| compound | symmetry | system | theory | remark | result | observed |
|---|---|---|---|---|---|---|
| B6 Mg2 Mo1 | P6/mmm, No. 191 | - | DFT (r2SCAN) | - | shear modulus 187 GPa; tensile modulus 427 GPa; Poisson's ratio 0.14; ρ_calc 4.28 g/cm3; B 195 GPa; AU 0.26 | - |
| m-zirconia | - | defect pair of a carbon dopant on an oxygen site and a germanium dopant on a zirconium site (CO–GeZr) | DFT (r2SCAN) | the host may rearrange around C_O–Ge_Zr(+6); C_O–Ge_Zr(+6) may not be converged; C_O(+6) may not be converged | Eb (positive = bound) for C(O)^6+ + Ge(Zr)^0 → (C(O)-Ge(Zr))^6+ 0.86 eV | - |
| beta-silicon nitride | - | germanium dopant on a silicon site (GeSi) | hybrid DFT (HSE06) | - | defect magnetic moment μ in the q = 0 state 0 μB; defect magnetic moment μ in the q = -2 state 0 μB | - |
| rubidium dititanate | C2/m, No. 12 | - | DFT (r2SCAN) | - | E_above_hull 0.0 meV atom⁻¹; cohesive energy per atom 5.69 eV/atom; ρ_calc 3.85 g/cm3 | - |
| RbCeZnTe3 | Cmcm | - | r2SCAN+rVV10 | - | ⟨V_Bader⟩(Rb) 29.4 Å3; ⟨V_Bader⟩(Ce) 22.3 Å3; ⟨V_Bader⟩(Zn) 17.0 Å3; ⟨V_Bader⟩(Te) 48.4 Å3 | - |
| Ge1 Ni2 Sr2 | R-3m, No. 166 | - | r2SCAN+rVV10 | - | average net Bader charge per Sr atom 0.85 e; average net Bader charge per Ni atom -0.61 e; average net Bader charge per Ge atom -0.48 e | - |
| Cu3B7O13I | F-43c | - | DFT (r2SCAN) | - | ρ_calc 4.61 g/cm3 | density 4.608 g/cm³ (cubic boracite, X-ray density, X-ray diffraction) |
| B2 Ru5 Sc2 Si1 | P4/mbm, No. 127 | - | DFT (r2SCAN) | - | ρλ figure of merit along the worst transport axis 18.1 ×10⁻¹⁶ Ω m² | - |
| orthorhombic YSi(010) contact to trigonal CuScS2(11-20) | - | - | r2SCAN+rVV10 with HSE06 band edges | this method failed a lab check: a barrier's change between two metals on one substrate | electron injection barrier 0.36 eV; hole injection barrier 1.49 eV | - |
| Co1 La1 Zn1 | P-6m2, No. 187 | lattice fixed to that of LaIrZn | PBEsol+DMFT | - | highest long-lived on-site d-electron moment in the paramagnetic (PM) phase 0.568 μB; instantaneous d-shell moment (maximum over sites) 1.512 μB; quasiparticle mass enhancement 1/Z 1.681 | - |
| Cu2 Nb1 Pd5 | I4/mmm, No. 139 | - | DFT (r2SCAN) | - | free-carrier plasma frequency 3.43 eV; rms band velocity at the Fermi level 4.85 ×10⁵ m/s; bulk resistivity × electron mean free path 22.4 ×10⁻¹⁶ Ω m²; ħω_p,min 3.19 eV; maximum Drude plasma frequency 3.86 eV; ρλ product along the best axis 20.5 ×10⁻¹⁶ Ω m² | - |
| Na2 Pt1 Se2 | Cmc21, No. 36 | - | DFT (r2SCAN) | - | elastic stiffness constant C44 17.2 GPa; elastic stiffness constant C55 7.4 GPa; elastic stiffness constant C66 11.7 GPa | - |